DFT results

SCAN+rVV10 run on tetragonal Pt6SnW (P4/mmm) finished: volume of the unit cell = 122.8 Å³, number of formula units Z = 1, volume per atom = 15.35 Å³
DFT (r2SCAN) run on α-AuTi3 (Pm-3m) finished: volume of the conventional unit cell = 66.62 Å³, number of atoms in the cell = 4